Computed values

Formula & Symmetry & Theory & States at Fermi level with spin-orbit coupling [per eV per atom] \\
\hline
AgAuB2Pt6 & P6/mmm, No. 191 & r²SCAN & 0.35 \\
DyP2Pt8 & C2/m, No. 12 & r²SCAN & 0.40 \\